Calculations on Fe3Co4Ge2 (P-3m1, #164) with PET-OMat-S (machine-learned potential) yield a lowest optical phonon at the zone centre (negative if imaginary) of 113.0 cm⁻¹.